Computed values

r2SCAN+rVV10 predicts that PdHBr4 (C2/c) has a ΔHf of -0.24 eV atom⁻¹.
DFT (PBEsol) gives In (I4/mmm) an electronic density of states near the Fermi level (within about 0.2 eV) of 0.439 states/eV per atom and a mean Fermi speed of 15.30 10⁵ m/s.